First-principles data

PBEsol run on trigonal MnTiBa₂Se₆ (space group P3̄m1), (101̄0) slab, 12.0 Å thick film (remark: not the ground state) finished: E_surf = 0.27 J m⁻²
r²SCAN+rVV10 run on PdS2O7 (space group I4/m), (210) surface finished: E_surf = 0.12 J m⁻²
r2SCAN run on rhombohedral Al₃Dy (space group R3̄m), (0001) slab, terminated by Dy over 3 Al finished: E_surf = 1.36 J m⁻²
r²SCAN+rVV10 run on trigonal Cu₆I₅Br (space group P3m1), (101̄9) slab (remark: perhaps lowered by a distortion) finished: E_surf = 0.20 J m⁻²
r²SCAN+rVV10 run on monoclinic TlSeS (space group C2), (010) slab (remark: perhaps lowered by a distortion) finished: E_surf = 0.32 J m⁻²
r2SCAN run on monoclinic ordered Hf₀.₅Ti₀.₅Nb₂O₄N₂ (space group Pc), (311̄) slab finished: E_surf = 1.30 J m⁻²
vdW-DF-cx run on orthorhombic ScLuO₃ (space group Pnma), (100) slab, 8.4 Å thick film (remark: doubtful: it includes the strain energy of another functional's geometry) finished: E_surf = 1.64 J m⁻²
PET-OMat-S (machine-learned potential) run on orthorhombic Tl₄CsI₅ (space group Immm), (100) slab, 9.9 Å thick film finished: E_surf = 0.09 J m⁻²
r²SCAN+rVV10 run on rhombohedral AlAg₃Sb₂S₆ (space group R3̄), (101̄1) slab finished: E_surf = 0.41 J m⁻²
r2SCAN run on orthorhombic AlAgO₂, (210) slab finished: E_surf = 1.30 J m⁻²
r2SCAN run on rhombohedral Bi₆SeO₁₂ (space group R3̄), (213̄4) slab, terminated by 2 O over 3 O finished: E_surf = 0.31 J m⁻²
LDA run on MnFeAs (space group F-43m), (110) surface, 9.6 Å film (remark: doubtful: it includes the strain energy of another functional's geometry) finished: E_surf = 2.06 J m⁻²
r2SCAN run on Ac5Si3 (space group P63/mcm), (10-12) surface finished: E_surf = 0.74 J m⁻²
r2SCAN run on orthorhombic ZnMg₂Se₂S (space group Cmc2₁), (010) slab finished: E_surf = 0.49 J m⁻²
r2SCAN run on orthorhombic InSm₃S₆ (space group Pnnm), (010) slab, terminated by a half-occupied layer of In over S finished: E_surf = 0.87 J m⁻²
r²SCAN+rVV10 run on TaAsS (space group Immm), (001) surface finished: E_surf = 0.38 J m⁻²
r²SCAN+rVV10 run on orthorhombic YbLaSe₃ (space group Cmcm), (023) slab finished: E_surf = 0.76 J m⁻²
r2SCAN run on orthorhombic NbTi₃N₄ (space group Cmmm), (010) slab finished: E_surf = 1.48 J m⁻²
r2SCAN run on orthorhombic ZrPbO₃ (space group Pbam), (120) slab finished: E_surf = 0.84 J m⁻²
r²SCAN+rVV10 run on orthorhombic GaNi₄Ge (space group Pmc2₁), (102) slab, non-spin-polarized finished: E_surf = 1.97 J m⁻²
r2SCAN run on cubic InAgTi (space group F4̄3m), (210) slab finished: E_surf = 1.01 J m⁻²
r²SCAN+rVV10 run on Cs2TlP7 (space group Cm), (201) surface finished: E_surf = 0.31 J m⁻²
r2SCAN run on CsPaO3 (space group Pm-3m), (100) surface (remark: may be polar) finished: E_surf = 1.19 J m⁻²
r²SCAN+rVV10 run on Cs2AgH2I2F3 (space group C2), (151) surface finished: E_surf = 0.23 J m⁻²
r2SCAN run on TaW4C5 (space group R3m), (01-12) surface finished: E_surf = 3.17 J m⁻²
r2SCAN run on hexagonal AlCu₆Si (space group P6̄m2), (0001) slab finished: E_surf = 1.36 J m⁻²
r²SCAN+rVV10 run on trigonal SnPtS₄ (space group P3̄m1), (0001) slab finished: E_surf = 0.16 J m⁻²
r2SCAN run on monoclinic Fe₅B₂ (space group C2/c), (421̄) slab finished: E_surf = 2.64 J m⁻²
r2SCAN run on orthorhombic In₅Ni₃Tm₂ (space group Cmc2₁), (100) slab, non-spin-polarized finished: E_surf = 1.24 J m⁻²
r²SCAN+rVV10 run on tetragonal ordered Mg₀.₅Hg₀.₅SnP₂ (space group I4̄), (001) slab finished: E_surf = 0.85 J m⁻²
r2SCAN run on monoclinic BiKO₂ (space group C2/c), (001) slab, terminated by O over KBi finished: E_surf = 0.38 J m⁻²
r2SCAN run on orthorhombic Ca₃SbN (space group Cmcm), (130) slab finished: E_surf = 0.49 J m⁻²